Simulation summary

According to r2SCAN+rVV10, bilayer Ti2PS2 (remark: this method failed a lab check: work of separation) has a work of adhesion of 0.371 J/m². According to r²SCAN, gold copper germanide (Au2CuGe) [P4/mmm, no. 123] has an orbital-resolved DOS at EF for Au 5d (eV⁻¹ per Au atom) of 0.085, an orbital-resolved DOS at EF for Cu 3d (eV⁻¹ per Cu atom) of 0.093, an orbital-resolved DOS at EF for Ge 4s (eV⁻¹ per Ge atom) of 0.069 and an orbital-resolved DOS at EF for Ge 4p (eV⁻¹ per Ge atom) of 0.39. At the r²SCAN level, intermetallic Sr2RuZn6 [P-3m1, no. 164] shows a C11 of 71.1 GPa, a C12 of 22.2 GPa, a C13 of 44.9 GPa, a C33 of 88.6 GPa and a C44 of 21.6 GPa. According to r²SCAN, magnesium scandium hafnium nitride (MgSc3Hf2N6) [C2/m, no. 12] has a D(EF) of 0.13 per eV per atom. At the r²SCAN level, KH4C2PO6 [P21, no. 4] shows an energy above the convex hull of 101 meV/atom, a cohesive energy of the solid of 4.67 eV per atom and a mass density of 2.11 g/cm3. At the G0W0 with spin-orbit coupling level, potassium lanthanum niobium oxide (KLa2NbO6) [C2/m, no. 12] shows a computed electronic band gap of 5.73 eV. According to HSE06, Sr3GaHO4 [I4/mcm, no. 140] has a computed electronic band gap of 5.73 eV. At the r²SCAN level, intermetallic Nb2Mn3Ru [C2/m, no. 12] (remark: With all its spins parallel, the crystal lies 78 meV per spin above this order in r2SCAN, which is far less than in the model. So its spins don't follow the model, and none of these values can be relied on) shows a ΘCW of -1020 K.